RbCaFe2Br8 [P-1, #2] by r²SCAN+U+rVV10 => m_h* (12° from b) 14 mₑ, valence-band hole effective mass at an angle of 16° to the reciprocal axis c* 49 mₑ